melt-quenched amorphous W₇₉N₂₁ by r²SCAN (remark: a learned potential made the glass; some cells are partly ordered; not converged) -> thermopower at 300 K -1.3 μV/K
a-Zr₅₅Al₂₇Ni₁₈ by r²SCAN (remark: a learned potential made the glass; not converged) -> thermopower at 300 K 1.4 μV/K
a-Mg₇₀Cu₂₄Ag₆ by r²SCAN (remark: a learned potential made the glass; not converged) -> thermopower at 300 K -5.1 μV/K
a-W₇₆Al₁₈Nb₆ by r²SCAN (remark: a learned potential made the glass; some cells are partly ordered; not converged) -> thermopower at 300 K -1.6 μV/K